First-principles data

At the r2SCAN level, CsRbNaPO4 (space group P21/m) (temperature: 300) shows a lattice thermal conductivity in its best direction at 300 K by the Boltzmann equation in r2SCAN of 0.97 W/(m K), a lattice thermal conductivity in its worst direction at 300 K by the Boltzmann equation in r2SCAN of 0.80 W/(m K), a ratio of the best direction's lattice thermal conductivity to the worst's at 300 K by the Boltzmann equation in r2SCAN of 1.22, a mean lattice thermal conductivity with one isotope of each element at 300 K by the Boltzmann equation in r2SCAN of 0.91 W/(m K), a mean width of the phonons, as a share of their frequency, at 300 K by the Boltzmann equation in r2SCAN of 6.7 % and a share of the lattice thermal conductivity that is tunnelling between modes at 300 K by the Boltzmann equation in r2SCAN of 23 %. According to r2SCAN, PbAlO(BO3) (space group Pnma) (temperature: 300) has a lattice thermal conductivity in its best direction at 300 K by the Boltzmann equation in r2SCAN of 6.06 W/(m K), a mean lattice thermal conductivity with one isotope of each element at 300 K by the Boltzmann equation in r2SCAN of 4.88 W/(m K), a share of the heat-carrying phonons' scattering that is by four-phonon collisions at 300 K by the Boltzmann equation in r2SCAN of 4 % and a free path beyond which half of the heat is carried at 300 K by the Boltzmann equation in r2SCAN of 39.1 nm. According to r2SCAN, KLiTe (space group P4/nmm) has a lattice thermal conductivity in its best direction at 300 K by the Boltzmann equation in r2SCAN of 2.81 W/(m K), a free path beyond which half of the heat is carried at 300 K by the Boltzmann equation in r2SCAN of 17.3 nm, a mean lattice thermal conductivity with one isotope of each element at 300 K by the Boltzmann equation in r2SCAN of 2.44 W/(m K), a share of the heat-carrying phonons' scattering that is by four-phonon collisions at 300 K by the Boltzmann equation in r2SCAN of 17 %, a lattice thermal conductivity along a at 300 K by the Boltzmann equation in r2SCAN of 2.81 W/(m K) and a lattice thermal conductivity along b at 300 K by the Boltzmann equation in r2SCAN of 2.81 W/(m K). At the r2SCAN level, BaBe2N2 (space group I4/mcm) (temperature: 300) shows a lattice thermal conductivity in its best direction at 300 K by the Boltzmann equation in r2SCAN of 17.05 W/(m K), a lattice thermal conductivity in r2SCAN at 300 K in the worst direction of 5.50 W/(m K), a ratio of the lattice thermal conductivity in r2SCAN at 300 K in the best direction to that in the worst of 3.1, a mean lattice thermal conductivity with one isotope of each element at 300 K by the Boltzmann equation in r2SCAN of 13.26 W/(m K), a mean width of the phonons, as a share of their frequency, at 300 K by the Boltzmann equation in r2SCAN of 1.6 % and a share of the lattice thermal conductivity that is tunnelling between modes at 300 K by the Boltzmann equation in r2SCAN of 2 %. According to r2SCAN, YScS3 (space group Pnma) (temperature: 300) has a lattice thermal conductivity in its best direction at 300 K by the Boltzmann equation in r2SCAN of 2.28 W/(m K), a mean lattice thermal conductivity with one isotope of each element at 300 K by the Boltzmann equation in r2SCAN of 2.07 W/(m K), a share of the heat-carrying phonons' scattering that is by four-phonon collisions at 300 K by the Boltzmann equation in r2SCAN of 17 % and a free path beyond which half of the heat is carried at 300 K by the Boltzmann equation in r2SCAN of 7.8 nm. At the r2SCAN level, SrTm2UO7 (space group Cmcm) (temperature: 300) shows a lattice thermal conductivity in its best direction at 300 K by the Boltzmann equation in r2SCAN of 2.67 W/(m K), a mean lattice thermal conductivity with one isotope of each element at 300 K by the Boltzmann equation in r2SCAN of 2.52 W/(m K), a share of the heat-carrying phonons' scattering that is by four-phonon collisions at 300 K by the Boltzmann equation in r2SCAN of 12 % and a free path beyond which half of the heat is carried at 300 K by the Boltzmann equation in r2SCAN of 18.5 nm. At the r2SCAN level, SrSc2S4 (space group Pnma) (temperature: 300) shows a lattice thermal conductivity in its best direction at 300 K by the Boltzmann equation in r2SCAN of 5.85 W/(m K), a mean lattice thermal conductivity with one isotope of each element at 300 K by the Boltzmann equation in r2SCAN of 3.79 W/(m K), a share of the heat-carrying phonons' scattering that is by four-phonon collisions at 300 K by the Boltzmann equation in r2SCAN of 5 % and a free path beyond which half of the heat is carried at 300 K by the Boltzmann equation in r2SCAN of 22.4 nm. At the r2SCAN level, KYO2 (space group R-3m) (temperature: 300, grain: 20) shows a lattice thermal conductivity in its best direction at 300 K by the Boltzmann equation in r2SCAN of 10.96 W/(m K), a mean lattice thermal conductivity with one isotope of each element at 300 K by the Boltzmann equation in r2SCAN of 8.91 W/(m K), a share of the heat-carrying phonons' scattering that is by four-phonon collisions at 300 K by the Boltzmann equation in r2SCAN of 9 % and a free path beyond which half of the heat is carried at 300 K by the Boltzmann equation in r2SCAN of 18.8 nm. At the r2SCAN level, MgHg(CO3)2 (space group R-3) shows a lattice thermal conductivity in its best direction at 300 K by the Boltzmann equation in r2SCAN of 4.69 W/(m K), a free path beyond which half of the heat is carried at 300 K by the Boltzmann equation in r2SCAN of 13.8 nm, a mean lattice thermal conductivity with one isotope of each element at 300 K by the Boltzmann equation in r2SCAN of 4.34 W/(m K) and a share of the heat-carrying phonons' scattering that is by four-phonon collisions at 300 K by the Boltzmann equation in r2SCAN of 11 %. At the r2SCAN level, LiLaTiO4 (space group P4/nmm) (temperature: 300) shows a lattice thermal conductivity in its best direction at 300 K by the Boltzmann equation in r2SCAN of 7.40 W/(m K), a mean lattice thermal conductivity with one isotope of each element at 300 K by the Boltzmann equation in r2SCAN of 6.59 W/(m K), a share of the heat-carrying phonons' scattering that is by four-phonon collisions at 300 K by the Boltzmann equation in r2SCAN of 8 % and a free path beyond which half of the heat is carried at 300 K by the Boltzmann equation in r2SCAN of 11.9 nm. At the r2SCAN level, tetragonal LaVO4 (temperature: 300) shows a lattice thermal conductivity in its best direction at 300 K by the Boltzmann equation in r2SCAN of 10.05 W/(m K), a mean lattice thermal conductivity with one isotope of each element at 300 K by the Boltzmann equation in r2SCAN of 8.10 W/(m K), a share of the heat-carrying phonons' scattering that is by four-phonon collisions at 300 K by the Boltzmann equation in r2SCAN of 7 %, a free path beyond which half of the heat is carried at 300 K by the Boltzmann equation in r2SCAN of 37.3 nm, a lattice thermal conductivity along a at 300 K by the Boltzmann equation in r2SCAN of 7.12 W/(m K) and a lattice thermal conductivity along b at 300 K by the Boltzmann equation in r2SCAN of 7.12 W/(m K). At the r2SCAN level, Na2LiAlF6 (space group P2_1/c) (temperature: 300) shows a lattice thermal conductivity in its best direction at 300 K by the Boltzmann equation in r2SCAN of 2.46 W/(m K), a mean lattice thermal conductivity with one isotope of each element at 300 K by the Boltzmann equation in r2SCAN of 2.25 W/(m K), a share of the heat-carrying phonons' scattering that is by four-phonon collisions at 300 K by the Boltzmann equation in r2SCAN of 17 % and a free path beyond which half of the heat is carried at 300 K by the Boltzmann equation in r2SCAN of 12.8 nm.